- ZrTa2N (P4/nmm), (100) surface, 9.9 Å film: r2SCAN density of states within about 0.2 eV of the Fermi level 0.658 states/eV per atom
- AgPtCl2F4 (C2/m): HSE06 sizes of the largest moments within atomic spheres (Ag) 0.48 μB, sizes of the largest moments within atomic spheres (Cl) 0.14 μB
- NdPd2Si (Pnma): r2SCAN shear modulus 42.0 GPa, Young's modulus 113 GPa, Poisson ratio 0.35, density 8.64 g/cm³, hydrostatic bulk modulus 124 GPa, universal anisotropy index 0.23
- Pm-3m VRh3(110) on P-3m1 SrMg2As2(0001): r2SCAN+rVV10 shortest distance across 2.46 Å, interface dipole 1.06 eV
- monoclinic Ag₄TiTeS₃ (Cm, no. 8): PET-OMat-S (machine-learned potential) bulk modulus 39 GPa
- cubic SnP₂ (Pa3̄, no. 205): PBEsol bulk modulus 76 GPa
- Heusler HoCu₂In: r2SCAN interband ε2 (0.5 eV) 16, interband ε2 (0.75 eV) 18, interband ε2 (1 eV) 27, interband ε2 (1.25 eV) 23, interband ε2 (1.5 eV) 19, interband ε2 (2 eV) 16
- alpha-lead(IV) oxide, +2.4% [001]/[100] shear strain: HSE06 theoretical band gap 0.37 eV [experiment: unstrained PbO2 (β, P42/mnm): optical gap = 1.7 eV]